Sr₃Ag₄I (space group R3̄m) was studied in r2SCAN+rVV10, for the best-conducting or the mean polarisation, where its energy of the lowest-lying plasmon mode for the most conducting or the mean polarization equals 3.64 eV.
Li₁₅Cu₈Si₈ (space group R3m) was studied in r2SCAN, for the best-conducting or the mean polarisation (remark: above a zero of ε1 at 2.24 eV that is too damped to count), where its energy of the lowest-lying plasmon mode for the most conducting or the mean polarization equals 15.74 eV.
Within r2SCAN, for the best-conducting or the mean polarisation, ordered Ba₀.₅Sr₀.₅Si₂ (space group P6/mmm) is found to have an energy of the lowest-lying plasmon mode for the most conducting or the mean polarization of 2.43 eV.
CaMg2Pd (space group Cmcm) was studied in r2SCAN, for the best-conducting or the mean polarisation, where its energy of the lowest-lying plasmon mode for the most conducting or the mean polarization equals 9.11 eV.